- tetragonal ordered Rb₂S₀.₅Se₀.₅ (space group No. 123), (001)-plane biaxial strain: +1%: GAM ⟨σ∥⟩ (tension positive) 0.294 GPa